First-principles data

* CaZrSi2O7 (C2, monoclinic): r2SCAN vibrational entropy at 100 K 40 J/(mol K), vibrational entropy at 200 K 111 J/(mol K), vibrational entropy at 298 K 177 J/(mol K), vibrational entropy at 600 K 328 J/(mol K), vibrational entropy at 1000 K 456 J/(mol K)
* Cs2NaMn(CN)6 (P21/c, monoclinic): r2SCAN vibrational entropy at 50 K 80 J/(mol K), vibrational entropy at 100 K 179 J/(mol K), vibrational entropy at 200 K 334 J/(mol K), vibrational entropy at 298 K 448 J/(mol K), vibrational entropy at 600 K 675 J/(mol K), vibrational entropy at 1000 K 858 J/(mol K)
* La2O2Se (P63/mmc): r2SCAN vibrational entropy at 50 K 13.0 J/(mol K), vibrational entropy at 100 K 46.0 J/(mol K), vibrational entropy at 200 K 104.5 J/(mol K), vibrational entropy at 298 K 147.0 J/(mol K), vibrational entropy at 600 K 229.0 J/(mol K), vibrational entropy at 1000 K 291.5 J/(mol K)
* BaMgSbF (P4/nmm, tetragonal): r2SCAN+rVV10 vibrational entropy at 50 K 18.4 J/(mol K), vibrational entropy at 100 K 52.4 J/(mol K), vibrational entropy at 200 K 106.8 J/(mol K), vibrational entropy at 298 K 143.2 J/(mol K), vibrational entropy at 600 K 210.8 J/(mol K), vibrational entropy at 1000 K 261.2 J/(mol K)
* ordered BaTe0.75Se0.25 (Pmmm, orthorhombic): r2SCAN+rVV10 vibrational entropy at 50 K 19.4 J/(mol K), vibrational entropy at 100 K 46.0 J/(mol K), vibrational entropy at 200 K 78.2 J/(mol K), vibrational entropy at 298 K 97.6 J/(mol K), vibrational entropy at 600 K 132.2 J/(mol K), vibrational entropy at 1000 K 157.6 J/(mol K)
* NiVO4 (C2/m): r2SCAN+U vibrational entropy at 50 K 4.2 J/(mol K), vibrational entropy at 100 K 19.8 J/(mol K), vibrational entropy at 200 K 62.4 J/(mol K), vibrational entropy at 298 K 100.8 J/(mol K), vibrational entropy at 600 K 187.8 J/(mol K), vibrational entropy at 1000 K 259.8 J/(mol K)
* walstromite (BaCa2Si3O9): r2SCAN vibrational entropy at 50 K 18 J/(mol K), vibrational entropy at 100 K 68 J/(mol K), vibrational entropy at 200 K 176 J/(mol K), vibrational entropy at 298 K 267 J/(mol K), vibrational entropy at 600 K 476 J/(mol K), vibrational entropy at 1000 K 651 J/(mol K)
* SnSe3 (P21/m, monoclinic): r2SCAN+rVV10 vibrational entropy at 50 K 35.6 J/(mol K), vibrational entropy at 100 K 82.0 J/(mol K), vibrational entropy at 200 K 142.0 J/(mol K), vibrational entropy at 298 K 180.0 J/(mol K), vibrational entropy at 600 K 248.4 J/(mol K), vibrational entropy at 1000 K 299.2 J/(mol K)
* Ca5In2Sb6 (Pbam): r2SCAN+rVV10 vibrational entropy at 50 K 82 J/(mol K), vibrational entropy at 100 K 218 J/(mol K), vibrational entropy at 200 K 412 J/(mol K), vibrational entropy at 298 K 534 J/(mol K), vibrational entropy at 600 K 758 J/(mol K), vibrational entropy at 1000 K 922 J/(mol K)
* Ni2FeSe4 (C2/m, monoclinic): r2SCAN vibrational entropy at 50 K 23.8 J/(mol K), vibrational entropy at 100 K 84.0 J/(mol K), vibrational entropy at 200 K 181.3 J/(mol K), vibrational entropy at 298 K 245.7 J/(mol K), vibrational entropy at 600 K 364.7 J/(mol K), vibrational entropy at 1000 K 452.9 J/(mol K)
* NaLi2AcBi2 (P-3m1, trigonal): r2SCAN+rVV10 vibrational entropy at 50 K 40.2 J/(mol K), vibrational entropy at 100 K 97.2 J/(mol K), vibrational entropy at 200 K 178.2 J/(mol K), vibrational entropy at 298 K 232.8 J/(mol K), vibrational entropy at 600 K 333.6 J/(mol K), vibrational entropy at 1000 K 409.8 J/(mol K)
* LaI (P63/mmc, hexagonal): r2SCAN+rVV10 vibrational entropy at 50 K 14.6 J/(mol K), vibrational entropy at 100 K 39.4 J/(mol K), vibrational entropy at 200 K 71.0 J/(mol K), vibrational entropy at 298 K 90.4 J/(mol K), vibrational entropy at 600 K 125.0 J/(mol K), vibrational entropy at 1000 K 150.4 J/(mol K)
* AlNbO4 (I41md, tetragonal): r2SCAN vibrational entropy at 50 K 4.8 J/(mol K), vibrational entropy at 100 K 17.4 J/(mol K), vibrational entropy at 200 K 55.2 J/(mol K), vibrational entropy at 298 K 92.4 J/(mol K), vibrational entropy at 600 K 178.8 J/(mol K), vibrational entropy at 1000 K 250.8 J/(mol K)
* ordered Mg0.5Zn0.5Te (I-42d, tetragonal): r2SCAN+rVV10 vibrational entropy at 50 K 13.4 J/(mol K), vibrational entropy at 100 K 32.4 J/(mol K), vibrational entropy at 200 K 60.2 J/(mol K), vibrational entropy at 298 K 78.8 J/(mol K), vibrational entropy at 600 K 112.6 J/(mol K), vibrational entropy at 1000 K 138.0 J/(mol K)
* karrooite (MgTi2O5): r2SCAN vibrational entropy at 50 K 3.2 J/(mol K), vibrational entropy at 100 K 21.6 J/(mol K), vibrational entropy at 200 K 75.2 J/(mol K), vibrational entropy at 298 K 126.4 J/(mol K), vibrational entropy at 600 K 243.2 J/(mol K), vibrational entropy at 1000 K 339.2 J/(mol K); vs experimental value: standard entropy = 135.6 J/(mol K) (orthorhombic, 298 K)
* AgNiF3 (Cmcm, orthorhombic): r2SCAN+U vibrational entropy at 50 K 14.5 J/(mol K), vibrational entropy at 100 K 44.0 J/(mol K), vibrational entropy at 200 K 99.0 J/(mol K), vibrational entropy at 298 K 140.5 J/(mol K), vibrational entropy at 600 K 222.0 J/(mol K), vibrational entropy at 1000 K 284.0 J/(mol K)